- WV₂C₃ (Cm): DFT-PBEsol unit cell volume 113.6 Å³, number of formula units Z 2
- RuRhInSb₄ (P2₁/c): r²SCAN+rVV10 unit cell volume (28 atoms) 653.2 Å³